{"formula": "orthorhombic N4Ta2TiZr", "sg": "Cmmm", "xc": "GGA-PBEsol", "lowest optical phonon frequency at Γ (imaginary shown as negative) [cm^-1]": 97.47}
{"formula": "orthorhombic AlRuTa", "sg": "Imma", "xc": "r²SCAN", "lowest optical phonon frequency at Γ (imaginary shown as negative) [cm^-1]": -88.17}
{"formula": "cubic barium zirconate", "xc": "DFT-LDA", "lowest optical phonon frequency at Γ (imaginary shown as negative) [cm^-1]": 91.55, "mean electronic dielectric constant ε_∞": 4.921, "zero-frequency electronic refractive index (directional average)": 2.218, "birefringence n_∥ − n_⊥ relative to the optic axis": 0.000, "lab value": "electronic permittivity = 4"}
{"formula": "C40 tantalum digermanide", "sg": "P6_422", "xc": "HSE", "lowest optical phonon frequency at Γ (imaginary shown as negative) [cm^-1]": 77.22}
{"formula": "monoclinic BiNa2S4Sc", "sg": "P2/m", "xc": "r²SCAN", "lowest optical phonon frequency at Γ (imaginary shown as negative) [cm^-1]": 75.20, "mean electronic dielectric constant ε_∞": 6.433, "zero-frequency electronic refractive index (directional average)": 2.536}
{"formula": "RuB2", "sg": "Pmmn", "case": "+0.75% shear strain between [001] and [100]", "xc": "PET-OMat-S (machine-learned potential)", "lowest optical phonon frequency at Γ (imaginary shown as negative) [cm^-1]": 167.1}
{"formula": "orthorhombic Pb4S3Se2Sn", "sg": "Imm2", "case": "biaxially strained by -3% in the (100) plane", "xc": "SevenNet-l3i5 (machine-learned potential)", "lowest optical phonon frequency at Γ (imaginary shown as negative) [cm^-1]": -98.65}
{"formula": "NbRuCu2", "sg": "P4/mmm", "xc": "PET-MAD-S 1.6 (machine-learned potential)", "lowest optical phonon frequency at Γ (imaginary shown as negative) [cm^-1]": 139.9}
{"formula": "CdHg4Zn3Se8", "sg": "R3m", "xc": "GGA-PBEsol", "lowest optical phonon frequency at Γ (imaginary shown as negative) [cm^-1]": 14.88, "mean phonon thermal conductivity κ_ph at a temperature of 300 K [W/m-K]": 1.017, "300 K lattice thermal conductivity (LTC) transverse to the c axis [W/m-K]": 1.158, "phonon thermal conductivity along the c-axis at 300 K [W/m-K]": 0.735, "average κ_L at 300 K (isotopically pure) [W/m-K]": 1.027}
{"formula": "trigonal Ge2In2STe4", "sg": "P-3m1", "case": "same cell size and shape as Sn2In2STe4", "xc": "r²SCAN+rVV10", "lowest optical phonon frequency at Γ (imaginary shown as negative) [cm^-1]": -146.1}
{"formula": "ZnTeO4", "sg": "P2/c", "case": "at 4 GPa", "xc": "GGA-PBEsol", "lowest optical phonon frequency at Γ (imaginary shown as negative) [cm^-1]": 121.8}
{"formula": "hexagonal Hf3S8W", "sg": "P-6m2", "xc": "HSE06+D3(BJ)", "lowest optical phonon frequency at Γ (imaginary shown as negative) [cm^-1]": 16.36}
{"formula": "MgZn4S3Se2", "sg": "R3m", "xc": "r²SCAN", "lowest optical phonon frequency at Γ (imaginary shown as negative) [cm^-1]": 40.53, "mean electronic dielectric constant ε_∞": 5.395, "zero-frequency electronic refractive index (directional average)": 2.323, "birefringence n_∥ − n_⊥ relative to the optic axis": -0.029}
{"formula": "monoclinic AlInLi2S2Se2", "sg": "C2", "xc": "r²SCAN", "lowest optical phonon frequency at Γ (imaginary shown as negative) [cm^-1]": 81.63}
{"formula": "rhombohedral Ga3In2P5", "sg": "R3m", "xc": "r²SCAN", "lowest optical phonon frequency at Γ (imaginary shown as negative) [cm^-1]": 45.45, "mean phonon thermal conductivity κ_ph at a temperature of 300 K [W/m-K]": 30.66, "300 K lattice thermal conductivity (LTC) transverse to the c axis [W/m-K]": 34.60, "average κ_L at 300 K (isotopically pure) [W/m-K]": 31.48}
{"formula": "rhombohedral AlAs4Ga4P", "sg": "R3m", "case": "biaxially strained by -2.25% in the (0001) plane", "xc": "HSE", "lowest optical phonon frequency at Γ (imaginary shown as negative) [cm^-1]": 48.11}